Q: What does DFT (r2SCAN) give for Na2CuAlF7 (space group Imma, no. 74)?
A: The distance to the next valence band of its spin is 0.07 eV.

Task: estimate the r2SCAN+U+rVV10 result for HgNi2Br6 (space group P-31m, no. 162).
Answer: distance to the next valence band of its spin 0.00 eV

Q: What does DFT (r2SCAN) give for Cu3Mo2O9 (space group P-1, no. 2)?
A: The distance to the next valence band of its spin is 0.01 eV.

Q: What does DFT (r2SCAN) give for Ba2BiAmO6 (space group C2/m)?
A: The distance to the next valence band of its spin is 0.17 eV.

Task: estimate the r2SCAN+U result for FeP4O11 (space group P-1, no. 2).
Answer: distance to the next valence band of its spin 0.00 eV and distance to the valence top of the other spin 0.07 eV

Task: estimate the r2SCAN+U result for Ba4NiSbO8 (space group Cmmm, no. 65).
Answer: distance to the next valence band of its spin 0.00 eV

Task: estimate the r2SCAN+U result for LaUO4 (space group R-3m, no. 166).
Answer: distance to the next valence band of its spin 1.46 eV

Q: What does DFT (r2SCAN) give for Ba5Ru2O9(O2) (space group C2/c)?
A: The distance to the next valence band of its spin is 0.00 eV.

Q: What does DFT (r2SCAN) give for Sb3PoO9 (space group Cmcm, no. 63)?
A: The distance to the next valence band of its spin is 0.00 eV.

Q: What does DFT (r2SCAN) give for Na2AgSrF8 (space group P-1, no. 2)?
A: The distance to the next valence band of its spin is 0.37 eV.

Task: estimate the r2SCAN+rVV10 result for NaAgUSe3 (space group Cmcm).
Answer: distance to the next valence band of its spin 0.05 eV

Q: What does DFT (r2SCAN) give for GdYS2F2 (space group P4mm, no. 99)?
A: The distance to the next valence band of its spin is 0.00 eV.

Task: estimate the r2SCAN+U result for Rb2CeMnO4 (space group P2/m, no. 10).
Answer: distance to the next valence band of its spin 0.00 eV

Task: estimate the r2SCAN+U result for MgMnAu2O6 (space group C2/c).
Answer: distance to the next valence band of its spin 0.00 eV

Task: estimate the r2SCAN+U+rVV10 result for Bi3Mn4O12(NO3) (space group P312, no. 149).
Answer: distance to the next valence band of its spin 0.45 eV

Task: estimate the r2SCAN+rVV10 result for C12H16Br2CuN4O2 (space group P-1, no. 2).
Answer: distance to the next valence band of its spin 0.13 eV

Q: What does DFT (r2SCAN) give for In6IrO12 (space group R-3, no. 148)?
A: The distance to the next valence band of its spin is 0.00 eV.

Task: estimate the r2SCAN+rVV10 result for NaPuBr6 (space group R-3, no. 148).
Answer: distance to the next valence band of its spin 0.01 eV

Task: estimate the DFT (r2SCAN) result for Sr6Ir(CN2)2N3 (space group P2_12_12, no. 18).
Answer: distance to the next valence band of its spin 0.00 eV

Q: What does r2SCAN+U give for orthorhombic LuFeO3 (space group Pnma, no. 62)?
A: The distance to the next valence band of its spin is 0.00 eV.

Task: estimate the r2SCAN+U result for SrFeCmHfO6 (space group F-43m, no. 216).
Answer: distance to the next valence band of its spin 0.00 eV

Q: What does r2SCAN+U give for ErCrO4 (space group I41/a)?
A: The distance to the next valence band of its spin is 1.43 eV.

Task: estimate the r2SCAN+U result for Bi2ZnMnO6 (space group R3, no. 146).
Answer: distance to the next valence band of its spin 0.02 eV

Task: estimate the DFT (r2SCAN) result for brannerite-type CuV2O6 (space group C2/m).
Answer: distance to the next valence band of its spin 0.32 eV